half-Heusler LiInSn in F-43m, neutral Li vacancy, Li-rich
functional: r2SCAN
unrelaxed E_form: 0.56 eV